UOTe in P4/nmm, no. 129 by PBEsol → heat of formation -2.0 eV/atom
Tb2NdNa3Se6 in C2/m, no. 12 by r2SCAN+rVV10 → heat of formation -2.0 eV/atom
Ga3Co4Mn in P4/mmm, no. 123 by PET-OMat-S (machine-learned potential) → heat of formation -0.2 eV/atom
CaVF5 in C2/c by r2SCAN+U → heat of formation -3.7 eV/atom
Ir2MnHf in Pmmm, no. 47 by r²SCAN → heat of formation -0.8 eV/atom
TiP4 in C2/m, no. 12 by vdW-DF3-opt1 → heat of formation -0.5 eV/atom
SnF4 in I41/amd, no. 141 by r²SCAN → heat of formation -2.6 eV/atom [observed: SnF4 (I4/mmm): formation enthalpy -1188 kJ/mol (298.15 K)]
Al5Ni2Ti in I4/mmm, no. 139 by PBEsol → heat of formation -0.6 eV/atom